First-principles data

PET-OMAD-S (machine-learned potential) run on AgAl7 in Pmmm finished: unit-cell volume = 129.8 Å³, number of formula units Z = 1, volume per atom = 16.22 Å³
r2SCAN meta-GGA run on monoclinic Pt4 Si6 Y3 in No. 11 finished: volume of the conventional unit cell = 458.9 Å³, number of formula units Z = 2
r2SCAN+U run on orthorhombic Cl4 Fe1 Na2 in No. 55 finished: unit cell volume (14 atoms) = 308.1 Å³
r2SCAN meta-GGA run on rhombohedral Ir1 O12 Sm6 in No. 148 finished: volume of the unit cell (hexagonal axes) = 826.5 Å³, number of atoms in the cell = 57
r2SCAN meta-GGA run on monoclinic C4 Nb3 Ta5 in No. 11 finished: unit cell volume = 333.4 Å³, number of formula units Z = 2
r2SCAN meta-GGA run on AuSn in Immm (remark: doubtful: it relaxed to a cell whose proportions differ from the given one's by over 8%) finished: unit cell volume = 92.16 Å³, number of atoms in the cell = 4
DFT (PBEsol) run on rhombohedral La2 O6 Pb1 Sn1 in No. 146 finished: unit cell volume (hexagonal axes, 60 atoms) = 977.0 Å³
PET-OMAD-S (machine-learned potential) run on orthorhombic Ge1 Si1 in No. 69 finished: unit cell volume = 359.9 Å³, number of formula units Z = 8